Computed values

crystal & symmetry & method & result \\
\hline
CrAlO2Cl2 & Pmm2 & rev-vdW-DF2 & unit-cell volume 92.29 Å³; number of formula units Z 1 \\
MgZr2Pt9 & P4/mmm & DFT-PBEsol & unit-cell volume 187.3 Å³; number of formula units Z 1 \\
LiMgPdSn & F-43m & DFT-PBE & unit-cell volume (16 atoms) 277.3 Å³; volume per atom 17.33 Å³ \\
ScLaPd2Sb4 & P4mm & DFT-PBE & unit-cell volume 191.3 Å³; number of atoms in the cell 8; volume per atom 23.92 Å³ \\
Ba2AlSbAs & P21/m & r2SCAN+rVV10 & unit-cell volume 350.1 Å³; number of formula units Z 2; volume per atom 35.01 Å³ \\
TaPd & P4/mmm & r2SCAN+rVV10 & unit-cell volume (2 atoms) 31.77 Å³ \\
In4Al2Sb3As3 & Pmm2 & PBE+D3 & unit-cell volume (12 atoms) 363.5 Å³ \\
Li5MnBr8 & Cmmm & r2SCAN+U & unit-cell volume 655.5 Å³; number of atoms in the cell 28; volume per atom 23.41 Å³ \\
Sc2MoGe2 & P4/mbm & DFT-r2SCAN & unit-cell volume 180.0 Å³; number of formula units Z 2 \\
HfZrSnS6 & P3m1 & DFT-r2SCAN & unit-cell volume (Z = 1) 193.2 Å³; volume per atom 21.47 Å³ \\
Pt8SnGe & C2/m & DFT-r2SCAN & unit-cell volume 340.2 Å³; number of atoms in the cell 20; volume per atom 17.01 Å³ \\
Zr4N3O & Cmmm & DFT-r2SCAN & unit-cell volume 193.9 Å³; number of atoms in the cell 16; volume per atom 12.12 Å³ \\
CaTiCd4Sb4 & P2/m & PET-OMat-S (machine-learned potential) & unit-cell volume (10 atoms) 275.6 Å³ \\
CdIn4Br6 & P4/mnc & r2SCAN+rVV10 & unit-cell volume 665.9 Å³; number of atoms in the cell 22 \\
Cu2AuGaSe4 & I-42m & PET-MAD-S 1.6 (machine-learned potential) & unit-cell volume (Z = 2) 356.4 Å³ \\
Co4SiP3 & Pm & DFT-r2SCAN & unit-cell volume 90.08 Å³; number of atoms in the cell 8; volume per atom 11.26 Å³ \\
Sn2Si3 & Imm2 & SevenNet-l3i5 (machine-learned potential) & unit-cell volume (20 atoms) 520.5 Å³ \\
Ba2Au2CoO2Se2 & I4/mmm & PET-OMat-S (machine-learned potential) & unit-cell volume (Z = 2) 366.8 Å³; volume per atom 20.38 Å³ \\
ZnMnO3 & R-3 & DFT-PBEsol & unit-cell volume (hexagonal axes, Z = 6) 290.0 Å³ \\
Ge4SSe3 & Cm & rev-vdW-DF2 & unit-cell volume 728.7 Å³; number of formula units Z 4 \\
Ba3Cr2O8 & C2 & r2SCAN+U & unit-cell volume (26 atoms) 407.9 Å³ \\
ZrCo6Ge3Si3 & P-6m2 & DFT-r2SCAN & unit-cell volume (13 atoms) 160.9 Å³ \\
Cd5ZnO6 & C2/m & DFT-HSE06 & unit-cell volume 299.8 Å³; number of formula units Z 2 \\
In2V2O7 & C2/m & r2SCAN+rVV10 & unit-cell volume 290.6 Å³; number of formula units Z 2; volume per atom 13.21 Å³ \\